Compound; Symmetry; System; Theory; Result
MgAgAu; Cmcm; -; r2SCAN; "G 31.7 GPa; Young's modulus 85.9 GPa; ν 0.35; density 10.5 g/cc; incompressibility K 97.7 GPa; universal elastic anisotropy index 2.6"
CaCu5 intermetallic; P6/mmm; -; r2SCAN; ΔHf -0.12 eV atom⁻¹
Mg5Bi intermetallic; P-62m; (10-10) face, 14.4-Å-thick slab; r2SCAN; electron work function 3.53 eV
RuAg intermetallic; P3m1; -; r2SCAN; ΔHf 0.34 eV atom⁻¹
HfP2O7; P21/c; -; r2SCAN, of the electrons alone, at long wavelengths; "double refraction 0.031; refractive index 1.626"
CaTi3N4; P63/mmc; -; r2SCAN; net spin moment 0.00 μB/atom
Y2MgRu intermetallic; Pnma; -; r2SCAN; DOS(EF) 0.56 per eV per atom
CuAgZnSiSTe3; P1; -; optB88-vdW; Cu2ZnSiSTe3–Ag2ZnSiSTe3 mixing energy (Cm endmembers as reference) 3.986 meV/atom